Calculated properties

DFT-r2SCAN run on BaMg6Tl2 (space group P4/mmm) finished: volume-normalised absorption cross-section of a small spherical particle in water over 400–700 nm = 13 μm²/μm³, volume-normalised absorption cross-section of a small spherical particle in water over 700–1350 nm = 3.7 μm²/μm³
DFT-r2SCAN run on ScTi2Pd9 intermetallic (space group P4/mmm, No. 123) finished: volume-normalised absorption cross-section of a small spherical particle in water over 400–700 nm = 8.1 μm²/μm³, volume-normalised absorption cross-section of a small spherical particle in water over 700–1350 nm = 1.7 μm²/μm³
DFT-r2SCAN run on PdAu2Zn intermetallic (space group I4/mmm, No. 139) finished: volume-normalised absorption cross-section of a small spherical particle in water over 400–700 nm = 23 μm²/μm³, volume-normalised absorption cross-section of a small spherical particle in water over 700–1350 nm = 4.6 μm²/μm³
DFT-r2SCAN run on Pt2AlSn intermetallic (space group P2_1/m, No. 11) finished: volume-normalised absorption cross-section of a small spherical particle in water over 400–700 nm = 18 μm²/μm³, volume-normalised absorption cross-section of a small spherical particle in water over 700–1350 nm = 6.5 μm²/μm³
DFT-r2SCAN run on Sc6Pd5Ga intermetallic (space group Cmmm, No. 65) finished: volume-normalised absorption cross-section of a small spherical particle in water over 400–700 nm = 28 μm²/μm³, volume-normalised absorption cross-section of a small spherical particle in water over 700–1350 nm = 7.4 μm²/μm³
DFT-r2SCAN run on titanium tin sulfide (Ti2SnS4) (space group C2/m, No. 12) finished: volume-normalised absorption cross-section of a small spherical particle in water over 400–700 nm = 17 μm²/μm³, volume-normalised absorption cross-section of a small spherical particle in water over 700–1350 nm = 9.1 μm²/μm³
DFT-r2SCAN run on Pd2Ag5Al (space group Pbam) finished: volume-normalised absorption cross-section of a small spherical particle in water over 400–700 nm = 30 μm²/μm³, volume-normalised absorption cross-section of a small spherical particle in water over 700–1350 nm = 2.5 μm²/μm³
r²SCAN+rVV10 run on barium strontium bismuth oxide (Ba2Sr4Bi3O2) (space group I4/mmm, No. 139) finished: volume-normalised absorption cross-section of a small spherical particle in water over 400–700 nm = 6.1 μm²/μm³, volume-normalised absorption cross-section of a small spherical particle in water over 700–1350 nm = 9.8 μm²/μm³
DFT-r2SCAN run on HfTiFe intermetallic (space group Imma, No. 74) finished: volume-normalised absorption cross-section of a small spherical particle in water over 400–700 nm = 13 μm²/μm³, volume-normalised absorption cross-section of a small spherical particle in water over 700–1350 nm = 4.1 μm²/μm³
DFT-r2SCAN run on Au2In2Bi intermetallic (space group Cmc2_1, No. 36) finished: volume-normalised absorption cross-section of a small spherical particle in water over 400–700 nm = 9.5 μm²/μm³, volume-normalised absorption cross-section of a small spherical particle in water over 700–1350 nm = 2.1 μm²/μm³
DFT-r2SCAN run on Ba2Pd2Au intermetallic (space group C2/m, No. 12) finished: volume-normalised absorption cross-section of a small spherical particle in water over 400–700 nm = 19 μm²/μm³, volume-normalised absorption cross-section of a small spherical particle in water over 700–1350 nm = 8.1 μm²/μm³
DFT-r2SCAN run on Fe3Pt4Ag intermetallic (space group P4/mmm, No. 123) finished: volume-normalised absorption cross-section of a small spherical particle in water over 400–700 nm = 13 μm²/μm³, volume-normalised absorption cross-section of a small spherical particle in water over 700–1350 nm = 5.0 μm²/μm³
DFT-r2SCAN run on strontium manganese nitride (SrMnN3) (space group Cmcm, No. 63) finished: volume-normalised absorption cross-section of a small spherical particle in water over 400–700 nm = 22 μm²/μm³, volume-normalised absorption cross-section of a small spherical particle in water over 700–1350 nm = 6.7 μm²/μm³
DFT-r2SCAN run on BiLa2NF (space group I-4m2, No. 119) finished: volume-normalised absorption cross-section of a small spherical particle in water over 400–700 nm = 7.5 μm²/μm³, volume-normalised absorption cross-section of a small spherical particle in water over 700–1350 nm = 20 μm²/μm³
DFT-r2SCAN run on NbVMo14 intermetallic (space group Cmmm, No. 65) finished: volume-normalised absorption cross-section of a small spherical particle in water over 400–700 nm = 9.4 μm²/μm³, volume-normalised absorption cross-section of a small spherical particle in water over 700–1350 nm = 4.0 μm²/μm³
r²SCAN+rVV10 run on Sr3Ni intermetallic (space group Cmcm, No. 63) finished: volume-normalised absorption cross-section of a small spherical particle in water over 400–700 nm = 38 μm²/μm³, volume-normalised absorption cross-section of a small spherical particle in water over 700–1350 nm = 7.3 μm²/μm³
DFT-r2SCAN run on Sr3Ag4In4 (space group Immm) finished: volume-normalised absorption cross-section of a small spherical particle in water over 400–700 nm = 20 μm²/μm³, volume-normalised absorption cross-section of a small spherical particle in water over 700–1350 nm = 6.2 μm²/μm³
DFT-r2SCAN run on Sc4NiC2Bi (space group P-6m2, No. 187) finished: volume-normalised absorption cross-section of a small spherical particle in water over 400–700 nm = 14 μm²/μm³, volume-normalised absorption cross-section of a small spherical particle in water over 700–1350 nm = 6.3 μm²/μm³
DFT-r2SCAN run on Pd2Au5In intermetallic (space group Pbam, No. 55) finished: volume-normalised absorption cross-section of a small spherical particle in water over 400–700 nm = 23 μm²/μm³, volume-normalised absorption cross-section of a small spherical particle in water over 700–1350 nm = 3.5 μm²/μm³
DFT-r2SCAN run on Ba3CaMg4 (space group P4/mmm) finished: volume-normalised absorption cross-section of a small spherical particle in water over 400–700 nm = 30 μm²/μm³, volume-normalised absorption cross-section of a small spherical particle in water over 700–1350 nm = 10 μm²/μm³
DFT-r2SCAN run on Ti4SiN2 (space group Cmcm, No. 63) finished: volume-normalised absorption cross-section of a small spherical particle in water over 400–700 nm = 16 μm²/μm³, volume-normalised absorption cross-section of a small spherical particle in water over 700–1350 nm = 5.3 μm²/μm³
DFT-r2SCAN run on SrAu5Sn2 intermetallic (space group Immm, No. 71) finished: volume-normalised absorption cross-section of a small spherical particle in water over 400–700 nm = 22 μm²/μm³, volume-normalised absorption cross-section of a small spherical particle in water over 700–1350 nm = 5.3 μm²/μm³
DFT-r2SCAN run on Pt3Sb2 (space group Ibam) finished: volume-normalised absorption cross-section of a small spherical particle in water over 400–700 nm = 15 μm²/μm³, volume-normalised absorption cross-section of a small spherical particle in water over 700–1350 nm = 4.1 μm²/μm³
DFT-r2SCAN run on cobalt nickel arsenide (CoNi2As4) (space group C2/m, No. 12) finished: volume-normalised absorption cross-section of a small spherical particle in water over 400–700 nm = 12 μm²/μm³, volume-normalised absorption cross-section of a small spherical particle in water over 700–1350 nm = 4.3 μm²/μm³
DFT-r2SCAN run on Mn2Ti Laves phase finished: volume-normalised absorption cross-section of a small spherical particle in water over 400–700 nm = 11 μm²/μm³, volume-normalised absorption cross-section of a small spherical particle in water over 700–1350 nm = 3.4 μm²/μm³
DFT-r2SCAN run on Y3Cu2Sn4 intermetallic (space group C2/m, No. 12) finished: volume-normalised absorption cross-section of a small spherical particle in water over 400–700 nm = 12 μm²/μm³, volume-normalised absorption cross-section of a small spherical particle in water over 700–1350 nm = 4.7 μm²/μm³
DFT-r2SCAN run on CaYCu10 intermetallic (space group Pmmm, No. 47) finished: volume-normalised absorption cross-section of a small spherical particle in water over 400–700 nm = 27 μm²/μm³, volume-normalised absorption cross-section of a small spherical particle in water over 700–1350 nm = 3.1 μm²/μm³
DFT-r2SCAN run on Ni3AuAl2 intermetallic (space group P4/mmm, No. 123) finished: volume-normalised absorption cross-section of a small spherical particle in water over 400–700 nm = 25 μm²/μm³, volume-normalised absorption cross-section of a small spherical particle in water over 700–1350 nm = 5.2 μm²/μm³
DFT-r2SCAN run on LaSc2Ga3 intermetallic (space group P4/mmm, No. 123) finished: volume-normalised absorption cross-section of a small spherical particle in water over 400–700 nm = 14 μm²/μm³, volume-normalised absorption cross-section of a small spherical particle in water over 700–1350 nm = 3.8 μm²/μm³
DFT-r2SCAN run on V4GeSiN2 (space group P-6m2) finished: volume-normalised absorption cross-section of a small spherical particle in water over 400–700 nm = 18 μm²/μm³, volume-normalised absorption cross-section of a small spherical particle in water over 700–1350 nm = 3.8 μm²/μm³
DFT-r2SCAN run on Sr2Ca3Pt2 (space group C2/m) finished: volume-normalised absorption cross-section of a small spherical particle in water over 400–700 nm = 39 μm²/μm³, volume-normalised absorption cross-section of a small spherical particle in water over 700–1350 nm = 6.9 μm²/μm³
DFT-r2SCAN run on magnesium silicide (Mg2Si) (space group P4/nmm, No. 129) finished: volume-normalised absorption cross-section of a small spherical particle in water over 400–700 nm = 6.9 μm²/μm³, volume-normalised absorption cross-section of a small spherical particle in water over 700–1350 nm = 3.3 μm²/μm³